Simulation summary

formula, symmetry, theory, valence band complexity factor Nv*K* from HSE06, mh* in the lightest direction (HSE06) [m₀], largest principal hole effective mass (HSE06) [m₀], smallest HSE06 direct gap between the top two valence bands near the band edge [eV], assured hole complexity factor calculated with the HSE06 hybrid functional, assured DOS mass md* for holes from HSE06 [m₀]
Cd2OTe, No. 122, HSE06, 2.6, 1.00, 2.09, 0.32, 2.6, 2.92
CaH6O6Sn2, No. 148, HSE06, 0.9, 0.89, 0.92, 2.05, 0.9, 0.88